First-principles data

Compound; Space group; Case; Method; Remark; Result
HfPt9Zn2; P4/mmm; Ni substituting for Pt (site 3 of 4), 1 in 18; DFT-PBEsol; -; density of states within about 0.4 eV of the Fermi level 0.720 states/eV per atom
amorphous Si0.79Al0.12Zr0.09O0.5N0.96; -; -; r2SCAN+rVV10; a learned potential made the glass; density 3.20 g/cm³
NbNaRb2Se4; I-42m, tetragonal; -; DFT-PBEsol; without LO-TO splitting; top optical phonon 307 cm-1
KMoO6P; Fddd, orthorhombic; -; DFT-r2SCAN; -; "field gradient Vzz (K) -1.87 ×10²¹ V/m²; field gradient's asymmetry (K) 0.01; quadrupole coupling size (K) 2.73 MHz; highest NQR line (K) 1.37 MHz; field gradient Vzz (Mo) -6.93 ×10²¹ V/m²; field gradient's asymmetry (Mo) 0.94"
CaCu5-type Ni5La; -; (20-21) slab; DFT-r2SCAN; -; surface energy 1.85 J/m2
In2AsPSe6Te2; P1; -; DFT-PBEsol; -; lowest optical phonon at the zone centre (negative if imaginary) 26.71 cm⁻¹
Ni2YB2C; I4/mmm, tetragonal; -; DFT-r2SCAN; -; "reflectance (450 nm) 53 %; reflectance (550 nm) 49 %; reflectance (633 nm) 52 %; reflectance (650 nm) 52 %"
ZnGeTeO6; P312, trigonal; -; DFT-r2SCAN; -; "energy above hull 9 meV/atom; cohesive energy 4.17 eV/atom; density 6.19 g/cm³; formation energy with spin-orbit coupling -1.425 eV/atom"
CuPdLaCa; F-43m, cubic; -; PET-OMAD-S (machine-learned potential); without LO-TO splitting; top optical phonon 176 cm-1
SrO(100) (Fm-3m)/Gd3NbO7(010) (Cmcm) junction; -; -; r2SCAN+rVV10; -; "work of separation 0.86 J/m²; shortest distance across 2.27 Å; interface dipole -1.71 eV"
polar orthorhombic ZrO2; -; gadolinium-on-zirconium substitution (Gd(Zr)); r2SCAN with HSE06 band edges; -; "zero phonon line (electron capture at charge 0) 4.77 eV; relaxation energy (electron capture at charge 0) 1.07 eV; mean phonon energy (electron capture at charge 0) 55 meV; lower bound on the Huang Rhys factor (electron capture at charge 0) 19.6; classical barrier to nonradiative capture (electron capture at charge 0) 3.18 eV; emission peak if radiative (electron capture at charge 0) 3.70 eV"
C4H10CuN2O4; C2/m, monoclinic; -; r2SCAN+rVV10; -; "nearest neighbours (N–H) 1.02 Å; nearest neighbours (H–C) 1.09 Å; nearest neighbours (C–O) 1.24 Å; nearest neighbours (N–Cu) 1.98 Å"
rhombohedral SmOF; -; carbon-on-oxygen substitution (C(O)); r2SCAN with HSE06 band edges; further charges may be stable; "unpaired electrons (charge +4) 0.00; unpaired electrons (charge +2) 2; unpaired electrons (charge 0) 2; unpaired electrons (charge -1) 1; unpaired electrons (charge -2) 0.00"
NiPt2; I4/mmm, tetragonal; (1 0 0) slab, film 4.1 angstroms in thickness; MACE-MPA-0 (machine-learned potential); -; surface energy 1.99 J/m2
Ca2BaPAs; P4mm, tetragonal; -; PET-MAD-S 1.6 (machine-learned potential); -; lowest optical phonon at the zone centre (negative if imaginary) 38.83 cm⁻¹
CoFe7; Pmmm, orthorhombic; -; r2SCAN + spin-orbit coupling; -; "orbital moments (spins along a, Co) 0.064 μB; orbital moments (spins along c, Co) 0.062 μB"
interfacial carbon impurity on silicon lattice sites, NiSi2(001) on Si(001); -; 1.69×10¹⁴/cm²; DFT-r2SCAN; "another sort of site lies lower; an idealized interface; this method failed its lab check"; "energy relative to the main interface site (as an interstitial, in the interior of NiSi2) 2.01 eV; energy relative to the main interface site (in place of Si, in the interior of NiSi2) 2.41 eV"
Bi3Cd2Ca2K4Sb; Fmm2, orthorhombic; -; HISS; -; computed band gap 0.95 eV
GaN; -; pair made of an aluminum-on-gallium substitution and interstitial gallium (Al(Ga)–Ga(i)); DFT-HSE06; "Al_Ga–Ga_i(+3) has rearranged away from the named sites; shallow levels aren't counted"; highest stable charge 3 e
amorphous As32Se43Te25; -; -; r2SCAN with HSE06's shift; "a learned potential made the glass; this method failed a lab check: Tauc gap, between like materials"; computed Tauc gap 1.097 eV
TaN(100) (Fm-3m)/BiOBr(001) (P4/nmm) junction; -; -; r2SCAN+rVV10; -; shortest distance across 2.98 Å
Fe2Mn2Al; R-3m; -; PET-OMat-S (machine-learned potential); without LO-TO splitting; top optical phonon 365 cm-1
Cu3Y2As4; P4/nmm, tetragonal; -; r2SCAN+rVV10; -; "energy above competing phases 11 meV/atom; states at Fermi level 0.20 per eV per atom"
RuFeTiSi; F-43m, cubic; carbon-on-silicon substitution (C(Si)), at the defect's most favorable μ limit; r2SCAN with HSE06 band edges; -; formation energy with Fermi level at valence band top (charge 0) 5.19 eV
Fe2TeS3; Pm, monoclinic; -; DFT-r2SCAN; -; "magnetisation 0.018 T; spin polarisation at Fermi level 1 %"
CuAu-type GaInAs2; -; pair made of an arsenic vacancy and a gallium vacancy (V(As)–V(Ga)), long-range-ordered alloy; DFT-HSE06; -; "net spin moment (charge 0) 0 μB; net spin moment (charge -2) 0 μB"
Ir2O3; R-3c, rhombohedral; -; DFT-r2SCAN; -; bulk modulus 266 GPa
Cu2MnV3(PO4)6; P1; -; r2SCAN+U; -; net moment 0.17 μB/atom
Ca(NH3)2Cl2; Imma; -; r2SCAN+rVV10; -; "elastic constant (C11) 45.1 GPa; elastic constant (C12) 10.6 GPa; elastic constant (C13) 15.2 GPa; elastic constant (C22) 29.9 GPa; elastic constant (C23) 15.1 GPa; elastic constant (C33) 26.3 GPa"
Ti6ZrN7; I4/mmm, tetragonal; -; DFT-PBEsol; -; bulk modulus 287 GPa
Al2CuV; P4/mmm, tetragonal; -; DFT-r2SCAN; -; bulk modulus 125 GPa
FrAuH3; I4/mmm; -; DFT-r2SCAN; -; "electrons per atom (filled shells, Au 5d) 9.6; band centre from the valence band top (filled shells, Au 5d) -2.57 eV; electrons per atom (filled shells, H 1s) 1.3; band centre from the valence band top (filled shells, H 1s) -2.33 eV"